First-principles data

film of YH₂ on AlN(0001̄) by DFT (r2SCAN) → specific interface energy γi 1.39 J m-2
film of Ni₃Sn₄ on ZnO(101̄0) by DFT (r2SCAN) → specific interface energy γi 1.14 J m-2
ScNiGa2 on GaN(10-10) by DFT (r2SCAN) → specific interface energy γi -0.69 J m-2
film of Cr on Ge(110) by DFT (r2SCAN) → specific interface energy γi 1.45 J m-2
film of TaNi₂Ga on GaAs(100) by DFT (r2SCAN) → specific interface energy γi 0.94 J m-2
film of Ru on GaAs(110) by DFT (r2SCAN) → specific interface energy γi 1.38 J m-2
film of V₂B₃ on O-terminated diamond(110) by DFT (r2SCAN) → specific interface energy γi -0.69 J m-2
Au/Os by DFT (r2SCAN) → excess energy per unit interface area 1.50 J m-2, separation work per unit interface area 2.59 J m-2
TiRu on SiGe(001) by DFT (r2SCAN) → specific interface energy γi 1.05 J m-2
film of Pb on Ga₂AsSb(110) by DFT (r2SCAN) → specific interface energy γi 0.48 J m-2
film of MoSi₂ on Ga₂AsP(001) by DFT (r2SCAN) → specific interface energy γi 1.85 J m-2
CuTe on AlGaAs2(110) by DFT (r2SCAN) → specific interface energy γi 0.71 J m-2
film of NiZn on GaN(101̄0) by DFT (r2SCAN) → specific interface energy γi 1.69 J m-2
MgY on β-Ga2O3(100) by DFT (r2SCAN) → specific interface energy γi -4.96 J m-2
film of Ti₂In₅ on AlGaN₂(101̄0) by DFT (r2SCAN) → specific interface energy γi 0.82 J m-2
film of Nb₃Sn on CdSe(0001) by DFT (r2SCAN) → specific interface energy γi 0.19 J m-2